Simulation summary

tetragonal As1 F1 Mg1 Sr1 (No. 129), (100)-oriented surface, As1 F1 Mg1 Sr1 termination above As1 F1 Mg1 Sr1, from the bulk band edges
functional: DFT (r2SCAN)
surface EA: 2.14 eV